First-principles data

formula	space group	case	functional	remark	strain component in the direction normal to (110) [%]
YFeCd₅	No. 123	-0.8% equibiaxial strain in (110)	PBEsol	not the ground state	0.873
magnesium sulfide	No. 136	+2% equibiaxial strain in (110)	r2SCAN	-	-1.964
La₂Ir₃CuGa₄	No. 115	-2% equibiaxial strain in (110)	r2SCAN	-	3.986
InGaAl₂N₄	No. 111	+1.6% equibiaxial strain in (110)	r2SCAN	-	-0.877